DFT results

We ran r2SCAN on Hf2GaGe3 (Amm2) and found that its elastic tensor component C11 is 237 GPa, its elastic tensor component C12 is 100 GPa, its elastic tensor component C13 is 70.6 GPa, its elastic tensor component C22 is 226 GPa, its elastic tensor component C23 is 65.4 GPa and its elastic tensor component C33 is 179 GPa.
When C16H14N2OS (P21) is calculated with r2SCAN+rVV10, the elastic tensor component C46 is 1.0 GPa.
When Ni(BrO4)2·6H2O (P-3) is calculated with r2SCAN+rVV10, the elastic tensor component C11 is 35.1 GPa, the elastic tensor component C12 is 21.6 GPa, the elastic tensor component C13 is 19.3 GPa, the elastic tensor component C33 is 36.0 GPa, the elastic tensor component C44 is 15.4 GPa and the elastic tensor component C14 is -0.2 GPa.
We ran r2SCAN on LaCo3Si2 (P6/mmm) and found that its elastic tensor component C11 is 280 GPa, its elastic tensor component C12 is 82.7 GPa, its elastic tensor component C13 is 111 GPa, its elastic tensor component C33 is 311 GPa and its elastic tensor component C44 is 103 GPa.